formula	space group	theory	result
4H-ZnS	P63mc	r²SCAN	conventional cell volume 156.6 Å³; number of atoms in the cell 8; volume per atom 19.58 Å³
Cu2Te	P43212	r²SCAN	conventional cell volume 231.2 Å³; number of formula units Z 4; volume per atom 19.27 Å³
CaSnGe3O9	C2	GGA-PBEsol	conventional cell volume (Z = 2) 362.2 Å³
CaAu2O4	I41/a	PET-OMat-S (machine-learned potential)	conventional cell volume 377.7 Å³; number of atoms in the cell 28
Cr3BN	Cmcm	r²SCAN	conventional cell volume (Z = 4) 187.2 Å³
V4Mn3Mo	Im-3m	PET-OMat-S (machine-learned potential)	conventional cell volume 201.2 Å³; number of atoms in the cell 16
FrBe2BO3F2	R32	r²SCAN	conventional cell volume (hexagonal axes) 380.1 Å³; number of formula units Z 3
Mn2TiO4	I-42d	r2SCAN+U	conventional cell volume 382.2 Å³; number of formula units Z 4; volume per atom 13.65 Å³